Computed values

YPdAs (space group P63mc, No. 186); TM; cell volume V 116.7 Å³; number of formula units Z 2; volume per atom 19.44 Å³
Ga2AlAs3 (space group Cmc21, No. 36); r2SCAN; cell volume V 547.0 Å³; number of formula units Z 4
AuFeSe2 (space group Amm2, No. 38); SevenNet-0 (machine-learned potential); cell volume V 540.8 Å³; number of formula units Z 6; volume per atom 22.54 Å³
SnGe2SiO8 (space group P3m1, No. 156); AM05; cell volume V (12 atoms) 265.6 Å³; volume per atom 22.14 Å³
Ga2SnTe4 (space group I-4, No. 82); r²SCAN+rVV10; cell volume V 454.0 Å³; number of atoms in the cell 14
AgAl3 (space group P4/nmm, No. 129); r2SCAN; cell volume V 130.2 Å³; number of formula units Z 2
Y2AsSe (space group I41/amd); r2SCAN; cell volume V 388.8 Å³; number of atoms in the cell 16; volume per atom 24.30 Å³
Nb4Ir4Ga2BiSb (space group I-4, No. 82); r²SCAN+rVV10; cell volume V 458.0 Å³; number of atoms in the cell 24
CsCl-type CsI; PBE; cell volume V 101.6 Å³; number of formula units Z 1
Pb (space group Im-3m); r2SCAN; cell volume V 62.11 Å³; number of atoms in the cell 2
Cs2GeSe4 (space group C2/m, No. 12); r2SCAN; cell volume V 1046 Å³; number of formula units Z 4
Rh3In4 (space group R-3m); r2SCAN; cell volume V (hexagonal axes, 21 atoms) 384.3 Å³
Pt2Se (space group P4/nmm, No. 129); r²SCAN+rVV10; cell volume V (6 atoms) 106.2 Å³; volume per atom 17.70 Å³
Ru3Be (space group P4/nmm, No. 129); r2SCAN; cell volume V (8 atoms) 96.88 Å³; volume per atom 12.11 Å³
Os5Sn2Si (space group I4/mmm); PET-OMat-S (machine-learned potential); cell volume V 255.4 Å³; number of atoms in the cell 16
CaGa2P2O7 (space group R32); r2SCAN; cell volume V (hexagonal axes, Z = 3) 532.5 Å³
AgPbF6 (space group P-1, No. 2); r2SCAN; cell volume V 122.6 Å³; number of formula units Z 1; volume per atom 15.33 Å³
BaRhGe3 (space group I4mm, No. 107); r2SCAN; cell volume V 212.3 Å³; number of formula units Z 2; volume per atom 21.23 Å³
U2Co3Al (space group P63/mmc, No. 194); PBEsol; cell volume V 167.7 Å³; number of formula units Z 2
A15 Mo3Ga (space group Pm-3n); MACE-MPA-0 (machine-learned potential); cell volume V 122.9 Å³; number of atoms in the cell 8
Mg3Nb2O8 (space group C2/m, No. 12); HISS; cell volume V 302.8 Å³; number of formula units Z 2; volume per atom 11.65 Å³
PtCd7Sb16 (space group I222, No. 23); r²SCAN+rVV10; cell volume V (Z = 2) 1473 Å³; volume per atom 30.69 Å³
Bi3(O2)(PO4)3 (space group C2); r2SCAN; cell volume V 559.6 Å³; number of atoms in the cell 40; volume per atom 13.99 Å³
NaInSnTe4 (space group I-4, No. 82); r2SCAN; cell volume V (14 atoms) 544.3 Å³